{"formula": "Ca₄Bi₆O₁₃", "sg": "Amm2", "xc": "HSE06 hybrid DFT", "cell volume V (46 atoms) [Å³]": 753.1}
{"formula": "Ga2PSb", "sg": "Pmm2", "xc": "r2SCAN meta-GGA", "conventional cell volume [Å³]": 388.5, "number of atoms in the cell": 16, "volume per atom [Å³]": 24.28}
{"formula": "SrLa₂Se₂F₄", "sg": "I4/mmm", "xc": "PBEsol+D3", "volume of the unit cell (Z = 2) [Å³]": 333.6}
{"formula": "Cd₃S₂Se", "sg": "Cm", "xc": "MACE-MPA-0 (machine-learned potential)", "cell volume V (24 atoms) [Å³]": 661.6, "volume per atom [Å³]": 27.57}
{"formula": "orthorhombic zinc monoantimonide", "xc": "r2SCAN meta-GGA", "unit cell volume (16 atoms) [Å³]": 391.8}
{"formula": "Y4GeBiSe2", "sg": "Imma", "xc": "r2SCAN meta-GGA", "cell volume [Å³]": 846.4, "number of formula units Z": 4, "volume per atom [Å³]": 26.45}
{"formula": "PdAgSn₄", "sg": "P4/mmm", "xc": "r2SCAN meta-GGA", "unit cell volume (Z = 1) [Å³]": 144.2}
{"formula": "Heusler TiCo₂Al", "xc": "EAM (force field)", "unit cell volume (Z = 4) [Å³]": 221.0, "volume per atom [Å³]": 13.81}
{"formula": "Ga5AlSb6", "sg": "P3m1", "xc": "r2SCAN meta-GGA", "cell volume (Z = 1) [Å³]": 347.1}
{"formula": "ScNiSn", "sg": "F4̄3m", "xc": "MACE-MPA-0 (machine-learned potential)", "volume of the unit cell [Å³]": 236.3, "number of formula units Z": 4, "volume per atom [Å³]": 19.69}
{"formula": "Nb₇Ir", "sg": "R3̄m", "xc": "SevenNet-l3i5 (machine-learned potential)", "volume of the unit cell (hexagonal axes) [Å³]": 863.7, "number of formula units Z": 6, "volume per atom [Å³]": 17.99}
{"formula": "CrCu2", "sg": "Pnma", "xc": "MACE-MPA-0 (machine-learned potential)", "remark": "not the ground state", "cell volume (12 atoms) [Å³]": 154.3}